DFT results

- aluminum selenide (Al₂Se₃) in Cc, no. 9, aluminum vacancy (V_Al), site 4a at 0 0.08 0, in the growth that favours it most: r2SCAN+rVV10 with HSE06 band edges (remark: further charges may be stable) defect formation energy at the valence band maximum (q = 0) 2.07 eV, defect formation energy at the valence band maximum (q = -1) 2.47 eV, defect formation energy at the valence band maximum (q = -2) 4.28 eV, defect formation energy at the valence band maximum (q = -3) 6.52 eV
- ScCuAl2 in Cmcm: DFT-r2SCAN principal EFG component Vzz at the Sc site -1.64 ×10²¹ V/m², ηQ(Sc) 0.99, magnitude of e²qQ/h at the Sc site 8.74 MHz, highest NQR transition frequency for Sc 1.68 MHz, principal EFG component Vzz at the Cu site 2.97 ×10²¹ V/m², ηQ(Cu) 0.37
- α-Hg₃S₂Cl₂ in I2₁3, no. 199: r2SCAN and r2SCAN+rVV10 (remark: signs depend on the cell's orientation) electro-optical coefficient r41 2.52 pm/V
- LiScAu in Cmcm, (010) surface: r2SCAN+rVV10 specific surface energy 1.13 J/m²
- BaPdSn2 in Cmcm: HSEsol theoretical bandgap 0.00 eV
- Ge₂Bi₂S₅ in P3̄m1, no. 164: r2SCAN+rVV10 E_onset (α = 10 μm⁻¹) 1.553 eV, reflectivity R(λ = 589 nm) 51.33 %, refractive index n (λ = 589 nm) 5.294, optical constant k at λ = 589 nm 1.972, refractive index n (λ = 193 nm) 0.866, optical constant k at λ = 193 nm 1.743
- Sn₄Si₃C in P3m1, no. 156: DFT-r2SCAN theoretical density 4.861 g/cc, mean NN distance 2.397 Å, unit-cell edge length a 4.078 Å, c-axis length 13.55 Å, average distance from the Sn site to its first coordination shell 2.543 Å
- Zr₂HfNbSe₈ in C2/m, no. 12, +2% biaxial strain in the (100) plane: r2SCAN+rVV10 unit-cell edge length a 12.51 Å, b-axis length 7.549 Å, c-axis length 9.084 Å, theoretical density 5.961 g/cc, mean NN distance 2.645 Å, shortest center-to-vertex distance in the Nb coordination polyhedron 2.623 Å